Simulation summary

Q: What does r2SCAN with HSE06 band edges give for an aluminum substitutional on magnesium (Al_Mg) in ordered MgSe0.5S0.5 [R-3m]?
A: The unpaired electrons (charge +1) is 0.00, the unpaired electrons (charge 0) is 1 and the unpaired electrons (charge -1) is 0.00.